Computed values

At the DFT-r2SCAN level, Ca6BiO8 (Fm-3m, no. 225) shows a paramagnetic Curie–Weiss temperature of 34 K. At the DFT-r2SCAN level, PbSbO2Cl (Cmcm) shows a bulk elastic modulus of 56 GPa. According to DFT-r2SCAN, CsSrMnCrN4 (P21, no. 4) has a density ρ of 4.89 g/cm^3, an energy relative to competing phases of 162 meV per atom, a crystal binding energy relative to isolated atoms of 4.11 eV atom⁻¹ and a density of states at the Fermi energy of 0.22 per eV per atom. According to DFT-r2SCAN, Zr4ON3 (Cmmm, no. 65) (remark: metallic, and in good metals electrons carry most of the heat) has an electronic thermal conductivity from the Wiedemann–Franz law at 300 K of 25 W/(m·K), a K/μ of 1.86, a longitudinal sound velocity of 7.54 km/s, a sound velocity v_T (shear mode) of 4.22 km/s, an average sound velocity of 4.70 km/s, a Debye temperature θ_D of 609 K and a minimum lattice thermal conductivity of 1.7 W/(m·K). According to mBEEF, MgScS2 (R-3m, no. 166) has a density of electronic states g(E) within roughly 0.2 eV on either side of the Fermi level of 0.438 states/eV per atom and a Fermi-surface average of v_F of 4.436 10⁵ m/s. According to DFT-HSE06, a thallium dopant on a silicon site in melt-quenched amorphous Si3N4 (⟨…⟩ over sites) (remark: this method missed its lab check in oxides; a learned potential made the glass) has an E_t − E_V, vertical transition -2 → -1 of 1.71 eV, an energy separation from the vertical -2 → -1 level up to the conduction band edge of 2.44 eV, an E_t − E_V, vertical transition -2 → -3 of 3.81 eV, an energy separation from the vertical -2 → -3 level up to the conduction band edge of 0.34 eV, an E_t − E_V, vertical transition -3 → -2 of 2.15 eV and an energy separation from the vertical -3 → -2 level up to the conduction band edge of 2.08 eV. According to DFT-r2SCAN, Y6ZrO12 (R-3, no. 148) has a lattice vibrational free energy at 50 K of 59 meV per atom, a lattice vibrational free energy at 100 K of 57 meV per atom, a lattice vibrational free energy at 200 K of 48 meV per atom, a lattice vibrational free energy at 298 K of 31 meV per atom, a lattice vibrational free energy at 600 K of -58 meV per atom and a lattice vibrational free energy at 1000 K of -234 meV per atom. According to DFT-r2SCAN, Mg2TaPt3 (P4/mmm) has a unit cell dimension a of 2.899 Å and a unit cell dimension c of 11.23 Å. According to DFT-r2SCAN, BaPd2Sn2 (P21/m) has a V/N of 24.5 Å3/atom. According to r2SCAN + spin-orbit coupling, Fe2Co (C2/m, no. 12) has an orbital moment μ_L of Co for b-axis magnetisation of 0.066 μ_B. According to HSE06 + spin-orbit coupling, holes in Sr2Bi2O5 (Pnma, no. 62) has a Seebeck coefficient at 900 K and a carrier concentration of 1e+18 cm⁻³ of 751 μV K⁻¹, a Seebeck coefficient at 900 K and a carrier concentration of 1e+19 cm⁻³ of 553 μV K⁻¹, a Seebeck coefficient at 900 K and a carrier concentration of 1e+20 cm⁻³ of 355 μV K⁻¹ and a Seebeck coefficient at 900 K and a carrier concentration of 1e+21 cm⁻³ of 167 μV K⁻¹. At the DFT-r2SCAN level, Hf2PdZnGe2 (Pmc21, no. 26) shows a size of the Zn NMR quadrupolar coupling C_Q of 3.61 MHz and a highest NQR transition frequency for Zn of 0.988 MHz. According to DFT-r2SCAN, CuGa2O4 (P4122, no. 91) has a K/μ of 2.54, a longitudinal sound velocity of 6.93 km/s, a sound velocity v_T (shear mode) of 3.52 km/s, an average sound velocity of 3.94 km/s, a Debye temperature θ_D of 541 K and a minimum lattice thermal conductivity of 1.6 W/(m·K). According to DFT-r2SCAN, HgS (P3m1, no. 156) has a ΔH_f of -0.19 eV atom⁻¹. When HgS (cinnabar, P3121) is measured, the formation enthalpy is -13.9 kcal/mol (298 K). At the DFT-r2SCAN level, K2Cu2TeO6 (C2/m, no. 12) shows a theoretical direct band gap of 1.60 eV and a theoretical E_gap with SO coupling of 1.55 eV. At the DFT (LDA) level, a neutral Ga vacancy in Sc6InGa (P4/mmm) (32-atom cell) (remark: doubtful: the average over energy may be far from the value at the Fermi level itself, and can even change the other way) shows a density of electronic states g(E) within roughly 0.4 eV on either side of the Fermi level of 1.504 states/eV per atom. According to PET-OMAD-S (machine-learned potential), Hg4S2SeTe (Cm, no. 8) (lattice fixed to that of Pb4S2SeTe) has a frequency of the lowest Γ-point optical mode (negative values denote imaginary frequencies) of -100.7 1/cm. According to PBEsol+U, Ba3CaIrO6 (R-3c, no. 167) (remark: without LO-TO splitting) has a highest Γ-point phonon frequency of 578 1/cm. At the DFT-r2SCAN level, Ga4N3P (R3m, no. 160) (under 6 GPa) shows a theoretical bandgap energy of 0.00 eV. According to DFT-r2SCAN, ZnMnTiS4 (Imma, no. 74) (remark: metallic, and in good metals electrons carry most of the heat) has a K/μ of 2.48, a longitudinal sound velocity of 5.73 km/s, a sound velocity v_T (shear mode) of 2.94 km/s, an average sound velocity of 3.29 km/s, a Debye temperature θ_D of 368 K and a minimum lattice thermal conductivity of 0.91 W/(m·K). At the DFT-r2SCAN level, Eu2ZnO2BrCl (I4mm, no. 107) shows a density of states effective mass for electrons of 0.27 mₑ, a conduction band effective density of states N_c at 300 K of 3.6e+18 cm⁻³, an E(next same-spin CB) − E(lowest CB) of 0.43 eV, an absolute energy difference between the majority- and minority-spin conduction band edges of 0.14 eV, an effective mass of holes of 35 mₑ and a m_h* (DOS) of 13 mₑ. According to DFT-r2SCAN, YSc2RhIn3Ge2 (Amm2) has an ε′(633 nm) of 11 and an imaginary part of the dielectric constant at a wavelength of 633 nm of 20. At the DFT-r2SCAN level, melt-quenched amorphous HfYSiOx (Hf:Y:Si = 71:19:10) (remark: a learned potential made the glass) shows a low-frequency dielectric constant of 18.174. According to r2SCAN-L, Sc3Sb2Se (Immm, no. 71) has a V/N of 23.7 Å3/atom. According to DFT-r2SCAN, La3AlTiTe7 (P63, no. 173) has a density ρ of 5.95 g/cm^3, an energy relative to competing phases of -6 meV per atom and a crystal binding energy relative to isolated atoms of 4.45 eV atom⁻¹. At the DFT-r2SCAN level, CeAgAsO (P4/nmm, no. 129) shows a L* of 68, a color coordinate a* of 18, a color parameter b* of 39 and a C*_ab of 43. According to r2SCAN+rVV10, SrPdSn3 (I4mm) has a theoretical bandgap energy of 0.00 eV. At the DFT-r2SCAN level, BaSrLaNbO6 (P222) shows an average Bader volume per Ba atom of 23.6 Å³, an average Bader volume per Sr atom of 17.7 Å³, an average Bader volume per La atom of 17.8 Å³, an average Bader volume per Nb atom of 8.9 Å³ and an average Bader volume per O atom of 14.9 Å³. According to r2SCAN+rVV10 with HSE06 band edges, tetragonal AgInS2(103) on top of tetragonal CuGaSe2(103), fit 3 (remark: not checked against measurements) has a ΔE_v (AgInS2 relative to CuGaSe2) of -0.59 eV and a ΔE_c (AgInS2 relative to CuGaSe2) of -0.50 eV. According to DFT-r2SCAN, Sr2CuGe3 (Fmmm) has a Drude plasma frequency of 1.73 eV, a √⟨v_F²⟩ of 4.70 ×10⁵ m/s, a ρ·λ of 78.8 ×10⁻¹⁶ Ω m², a minimum plasma frequency of 1.33 eV, a maximum plasma frequency of 1.92 eV and a ρλ along the most favorable axis of 65.0 ×10⁻¹⁶ Ω m². According to DFT-HSE06, BaSrTiO4 (I4mm) has a clamped-ion dielectric permittivity ε(∞) of 4.32, an index of refraction (n) of 2.08, an optical anisotropy Δn of 0.028, a sub-gap reflectivity R of 0.123 and an electronic polarizability α_e of 12.7 Å³ per formula unit. According to DFT-r2SCAN, Ca5Pd6Ag (Immm) has a L* of 81, a color coordinate a* of -2, a color parameter b* of 19 and a C*_ab of 19.